First-principles data

Calculations on Tl5Se3 in I4/m, #87 with DFT-r2SCAN yield a total spin moment per formula unit of 0.00 μB.
With DFT-PBE, we obtain for Na3Au in P6_3/mcm, #193 a net moment per formula unit of 0.00 μB.
With r2SCAN+rVV10, we obtain for Zr(BH4)2F2 in Fmm2, #42 a total spin moment of 0.00 μB per formula unit.
Calculations on BiAlO2 in P6_3/mmc, #194 with DFT-r2SCAN yield a M_tot of 0.00 μB per formula unit.
Calculations on ScS2 in Immm, #71 with DFT-r2SCAN yield a total spin moment of 0.00 μB per formula unit.
Calculations on Au2IrO3 in P2, #3 with DFT-r2SCAN (remark: the magnetic order is undecided) yield a magnetic moment per formula unit of 0.00 μB.
Calculations on Th2PPo in R-3m, #166 with DFT-PBEsol yield a M_tot of 0.00 μB per formula unit.
Calculations on Ti3PdPt2In3 in P-6 with BEEF-vdW (remark: another spin order may be lower) yield a total spin moment of 1.62 μB per formula unit.
With DFT-r2SCAN, we obtain for Ti5TaNb6 in Cmmm, #65 a net magnetic moment of 0.00 μB/formula unit.
With r2SCAN+rVV10, we obtain for TlGe2IBr4 in I4/mcm, #140 a magnetic moment of 0.00 μB/formula unit.
Calculations on CuMnTeS in P3m1, #156 with DFT-r2SCAN yield a net magnetic moment of 0.00 μB per formula unit.
With DFT-r2SCAN, we obtain for Sc2Mn7 in P1, #1 a magnetic moment of 0.00 μB per formula unit.